Experiment gives FeGe2 (I4/mcm) a density of 7.7 g/cm³ (tetragonal). Within DFT-r2SCAN, FeGe2 [I4/mcm, no. 140] is found to have an E_above_hull of 130 meV per atom, an energy of cohesion of 4.05 eV per atom, a Fermi-level density of states of 0.15 per eV per atom, a Sommerfeld parameter γ from the bare DOS at E_F of 1.05 mJ/(mol K²) and a mass density of 7.77 g/cm^3.
TiMo2Se2S4 [P3m1, no. 156] was studied in r2SCAN+rVV10, where its E_above_hull equals 106 meV per atom, its energy of cohesion equals 4.84 eV per atom, its Fermi-level density of states equals 0.05 per eV per atom, its Sommerfeld parameter γ from the bare DOS at E_F equals 0.99 mJ/(mol K²) and its mass density equals 4.89 g/cm^3.